Calculated properties

At the r2SCAN+rVV10 level, KOH·4H2O (P21/c) shows a vibrational free energy at 50 K of 211 meV per atom, a vibrational free energy at 100 K of 209 meV per atom, a vibrational free energy at 200 K of 202 meV per atom, a vibrational free energy at 298 K of 190 meV per atom, a vibrational free energy at 600 K of 129 meV per atom and a vibrational free energy at 1000 K of 10 meV per atom.

At the r²SCAN level, SrRuO3 (Pnma) shows a vibrational free energy at 50 K of 57 meV per atom, a vibrational free energy at 100 K of 55 meV per atom, a vibrational free energy at 200 K of 45 meV per atom, a vibrational free energy at 298 K of 26 meV per atom, a vibrational free energy at 600 K of -69 meV per atom and a vibrational free energy at 1000 K of -252 meV per atom.

According to r²SCAN, LiMgAl3H12 (P2_1/c, no. 14) has a vibrational free energy at 50 K of 150 meV per atom, a vibrational free energy at 100 K of 149 meV per atom, a vibrational free energy at 200 K of 143 meV per atom, a vibrational free energy at 298 K of 132 meV per atom, a vibrational free energy at 600 K of 75 meV per atom and a vibrational free energy at 1000 K of -43 meV per atom.

According to r²SCAN, Tb2OS2 (P2_1/c, no. 14) has a vibrational free energy at 50 K of 42 meV per atom, a vibrational free energy at 100 K of 39 meV per atom, a vibrational free energy at 200 K of 23 meV per atom, a vibrational free energy at 298 K of -2 meV per atom, a vibrational free energy at 600 K of -119 meV per atom and a vibrational free energy at 1000 K of -334 meV per atom.

At the r²SCAN level, Al2GeO5 (Cmcm) shows a vibrational free energy at 50 K of 86 meV per atom, a vibrational free energy at 100 K of 86 meV per atom, a vibrational free energy at 200 K of 81 meV per atom, a vibrational free energy at 298 K of 70 meV per atom, a vibrational free energy at 600 K of 6 meV per atom and a vibrational free energy at 1000 K of -133 meV per atom.

According to r2SCAN+rVV10, CsYbS2 (P6_3/mmc, no. 194) has a vibrational free energy at 50 K of 27 meV per atom, a vibrational free energy at 100 K of 21 meV per atom, a vibrational free energy at 200 K of -2 meV per atom, a vibrational free energy at 298 K of -36 meV per atom, a vibrational free energy at 600 K of -184 meV per atom and a vibrational free energy at 1000 K of -439 meV per atom.

According to r²SCAN, Tl2TiO3 (Pnma, no. 62) has a vibrational free energy at 50 K of 48 meV per atom, a vibrational free energy at 100 K of 42 meV per atom, a vibrational free energy at 200 K of 22 meV per atom, a vibrational free energy at 298 K of -7 meV per atom, a vibrational free energy at 600 K of -135 meV per atom and a vibrational free energy at 1000 K of -362 meV per atom.

According to r²SCAN, Li4SrN2 (I4_1/amd, no. 141) has a vibrational free energy at 50 K of 67 meV per atom, a vibrational free energy at 100 K of 66 meV per atom, a vibrational free energy at 200 K of 58 meV per atom, a vibrational free energy at 298 K of 43 meV per atom, a vibrational free energy at 600 K of -39 meV per atom and a vibrational free energy at 1000 K of -203 meV per atom.

According to r2SCAN+rVV10, YBiTe3 (R3m) has a vibrational free energy at 50 K of 17 meV per atom, a vibrational free energy at 100 K of 9 meV per atom, a vibrational free energy at 200 K of -22 meV per atom, a vibrational free energy at 298 K of -65 meV per atom, a vibrational free energy at 600 K of -241 meV per atom and a vibrational free energy at 1000 K of -534 meV per atom.

According to r²SCAN, CdZr4(PO4)6 (R-3) has a vibrational free energy at 50 K of 90 meV per atom, a vibrational free energy at 100 K of 88 meV per atom, a vibrational free energy at 200 K of 80 meV per atom, a vibrational free energy at 298 K of 65 meV per atom, a vibrational free energy at 600 K of -13 meV per atom and a vibrational free energy at 1000 K of -167 meV per atom.

At the r²SCAN level, Ba3GaN3 (P63/m) shows a vibrational free energy at 50 K of 40 meV per atom, a vibrational free energy at 100 K of 36 meV per atom, a vibrational free energy at 200 K of 17 meV per atom, a vibrational free energy at 298 K of -12 meV per atom, a vibrational free energy at 600 K of -141 meV per atom and a vibrational free energy at 1000 K of -371 meV per atom.

At the r²SCAN level, LiSr4Si4N8F (P4nc) shows a vibrational free energy at 50 K of 81 meV per atom, a vibrational free energy at 100 K of 80 meV per atom, a vibrational free energy at 200 K of 72 meV per atom, a vibrational free energy at 298 K of 57 meV per atom, a vibrational free energy at 600 K of -21 meV per atom and a vibrational free energy at 1000 K of -178 meV per atom.

According to r²SCAN, CaNiIn2 (Cmcm, no. 63) has a vibrational free energy at 50 K of 23 meV per atom, a vibrational free energy at 100 K of 18 meV per atom, a vibrational free energy at 200 K of -5 meV per atom, a vibrational free energy at 298 K of -40 meV per atom, a vibrational free energy at 600 K of -191 meV per atom and a vibrational free energy at 1000 K of -451 meV per atom.

According to r²SCAN, RbNa2AuO2 (Pnnm) has a vibrational free energy at 50 K of 38 meV per atom, a vibrational free energy at 100 K of 34 meV per atom, a vibrational free energy at 200 K of 14 meV per atom, a vibrational free energy at 298 K of -15 meV per atom, a vibrational free energy at 600 K of -147 meV per atom and a vibrational free energy at 1000 K of -380 meV per atom.

According to r2SCAN+U, Mn2CrTaO6 (R3) has a vibrational free energy at 50 K of 65 meV per atom, a vibrational free energy at 100 K of 63 meV per atom, a vibrational free energy at 200 K of 54 meV per atom, a vibrational free energy at 298 K of 38 meV per atom, a vibrational free energy at 600 K of -48 meV per atom and a vibrational free energy at 1000 K of -219 meV per atom.

At the r2SCAN+rVV10 level, Ag3BiTe3 (R-3) shows a vibrational free energy at 50 K of 12 meV per atom, a vibrational free energy at 100 K of 2 meV per atom, a vibrational free energy at 200 K of -35 meV per atom, a vibrational free energy at 298 K of -84 meV per atom, a vibrational free energy at 600 K of -278 meV per atom and a vibrational free energy at 1000 K of -595 meV per atom.